First-principles data

## diamond cubic Si, Bi-Sn pair (Bi_Si–Sn_Si)
hybrid DFT (HSE06) results
remark: shallow levels aren't counted
only stable charge state: 1 e

## Rh5AuIn4 (No. 123)
DFT (r2SCAN) results
ρλ along the worst axis: 28.9 ×10⁻¹⁶ Ω m²